First-principles data

Calculations on rock-salt NaBr with LDA yield a cell volume V (Z = 4) of 193.0 Å³ and a volume per atom of 24.13 Å³.
Calculations on CrB-type NbB with BEEF-vdW yield a cell volume V (8 atoms) of 91.84 Å³.
With r2SCAN, we obtain for Al11 Co1 La1 (C2/m) a cell volume V of 436.5 Å³ and a number of atoms in the cell of 26.
With SevenNet-l3i5 (machine-learned potential), we obtain for Hf1 O9 Sr3 Zr2 (P4/mmm) a cell volume V (Z = 1) of 218.9 Å³.
With r²SCAN+rVV10, we obtain for S1 Sn3 Te2 (C2/c) a cell volume V (Z = 4) of 702.2 Å³.
Calculations on chalcopyrite CdSnP2 (I-42d) with PBEsol yield a cell volume V (Z = 4) of 401.4 Å³.
With LDA, we obtain for alpha-As2Te3 a cell volume V of 539.0 Å³ and a number of formula units Z of 4.
With r2SCAN, we obtain for O7 Ta2 Zr1 (C2) a cell volume V of 280.0 Å³ and a number of formula units Z of 2.
Calculations on Bi2 Ga1 In1 S2 (Cm) with r²SCAN+D3(BJ) yield a cell volume V (12 atoms) of 343.0 Å³.
Calculations on Ga2 N3 P1 Sc2 (I4/mmm) with PBE yield a cell volume V (Z = 2) of 204.5 Å³.
Calculations on Ba2 In1 Zn1 (Fm-3m) with PET-MAD-S 1.6 (machine-learned potential) yield a cell volume V (Z = 4) of 587.5 Å³.
Calculations on Fe5Co3Ni2 (P4/mmm) with PET-OMat-S (machine-learned potential) yield a cell volume V of 114.5 Å³, a number of formula units Z of 1 and a volume per atom of 11.45 Å³.
With PET-OMat-S (machine-learned potential), we obtain for B1 Mn1 Nb1 (Fmmm) a cell volume V (Z = 8) of 277.6 Å³.
With r2SCAN, we obtain for Sc2TcGe2 (P4/mbm) a cell volume V (10 atoms) of 173.6 Å³ and a volume per atom of 17.36 Å³.
Calculations on Hg1 Li2 O4 Pb1 (I-42m) with PBEsol yield a cell volume V (16 atoms) of 210.3 Å³.
With MACE-MPA-0 (machine-learned potential), we obtain for H2 O4 Y1 Yb1 (Pm) a cell volume V of 89.50 Å³ and a number of formula units Z of 1.
With r2SCAN, we obtain for Al5 Na3 O9 (P-3m1) a cell volume V (17 atoms) of 174.1 Å³.
With r2SCAN, we obtain for Cd1 Hg1 Te2 (Pmm2) a cell volume V (12 atoms) of 424.5 Å³.
With HSE06, we obtain for Al5 N4 P1 (I-4m2) a cell volume V of 239.5 Å³, a number of formula units Z of 2 and a volume per atom of 11.98 Å³.
With PET-MAD-S 1.6 (machine-learned potential), we obtain for C5 Nb1 Ta2 V2 (Cm) a cell volume V of 207.1 Å³ and a number of atoms in the cell of 20.
Calculations on Nb4 Pt9 Ti4 (I4mm) with PBEsol yield a cell volume V (Z = 2) of 522.6 Å³.
With SevenNet-l3i5+D3(BJ) (machine-learned potential), we obtain for Hg1 Mg2 O3 (C2/m) a cell volume V of 143.1 Å³ and a number of formula units Z of 2.
Calculations on Ga3 In1 N4 (P3m1) with PBE+D3(BJ) yield a cell volume V of 100.4 Å³ and a number of formula units Z of 1.
With MS2, we obtain for half-Heusler HfRhAs a cell volume V (Z = 4) of 218.2 Å³.